Calculated properties

Calculations on Fe8MoHf3 (R3m) with r2SCAN meta-GGA yield a volume of the conventional unit cell (hexagonal axes) of 508.3 Å³, a number of atoms in the cell of 36 and a volume per atom of 14.12 Å³.
With MACE-MPA-0 (machine-learned potential), we obtain for Ba3BAsO3 (P63/mmc) a cell volume of 370.6 Å³ and a number of atoms in the cell of 16.
With CHGNet 0.3.0 (machine-learned potential), we obtain for rock-salt HfN (Fm-3m) a conventional cell volume of 93.11 Å³ and a number of atoms in the cell of 8.
With r2SCAN meta-GGA, we obtain for Cu5PtPd2 (Cmmm) a unit cell volume (16 atoms) of 207.4 Å³.
Calculations on Cs2O (cesium oxide) (Pn-3m) with r²SCAN+rVV10 yield a unit-cell volume of 257.8 Å³ and a number of formula units Z of 2.
With DFT (PBE), we obtain for ZnCd2MgO4 (Amm2) a conventional cell volume of 241.7 Å³, a number of formula units Z of 2 and a volume per atom of 15.11 Å³.
With TM, we obtain for Ru4NbY3 (P4/mmm) a cell volume V (8 atoms) of 146.7 Å³ and a volume per atom of 18.33 Å³.
With HSE06 hybrid DFT, we obtain for KRbC2 (Cc) a volume of the conventional unit cell of 893.8 Å³ and a number of formula units Z of 8.
Calculations on Mg2AlNbO6 (I4/m) with DFT (PBEsol) yield a unit cell volume (20 atoms) of 205.5 Å³.
Calculations on W2GaGeSi2 (Aem2) with r2SCAN meta-GGA yield a cell volume V of 342.2 Å³, a number of formula units Z of 4 and a volume per atom of 14.26 Å³.
Calculations on KB3O5 (potassium triborate) (P21/c) with PET-OMat (a learned potential that was trained on PBE), at its own relaxed structure and not DFT's yield a unit cell volume of 1360 Å³ and a number of formula units Z of 12.
Calculations on Al2PAs (P3m1) with MACE-MPA-0 (machine-learned potential) yield a unit cell volume of 176.8 Å³, a number of formula units Z of 2 and a volume per atom of 22.10 Å³.